TlMnRuO6 (P312) was studied in r²SCAN, where its volume per atom equals 12 Å3/atom.
Within r²SCAN, Ag7Hf6F31 (R-3) is found to have a volume per atom of 12 Å3/atom.